Calculated properties

niobium-oxygen glass (28.6 at.% Nb and 71.4 at.% O), Ag interstitial, site-averaged, E_F at VBM, μ_Ag from fcc Ag
functional: DFT-r2SCAN
remark: the same calculation in HSE06 failed its lab check; a learned potential made the glass; only 2 of 6 sites gave a value
formation energy for q = -1: 4.51 eV

amorphous HfSiO4, Ga on Si's site, mean over sites, Fermi level at the valence band's top, against α-Ga and Si
functional: DFT-r2SCAN
remark: the same calculation in HSE06 failed its lab check; a learned potential made the glass
formation energy for q = 0: 5.20 eV
formation energy for q = -1: 5.56 eV
formation energy for q = -2: 10.09 eV
formation energy for q = -3: 13.74 eV